crystal  symmetry  functional  remark  result
A15 IrNb3  -  DFT (r2SCAN)  -  average volume of niobium atoms by Bader partitioning 14.8 Å3; average volume of iridium atoms by Bader partitioning 23.8 Å3
tungsten disulfide monolayer with a monoclinic niobium pentoxide (100) overlayer  -  r²SCAN+rVV10  this method missed its lab check  high-frequency relative permittivity ε∞ of the film normal to the interface 5.78
C11H15N5O6  P2_1  r²SCAN+rVV10  -  ΔHf -0.32 eV/atom
Ir2Ni8Zn  C2/m  SevenNet-0 (machine-learned potential)  without LO-TO splitting  highest-frequency Γ mode without LO–TO splitting 249 1/cm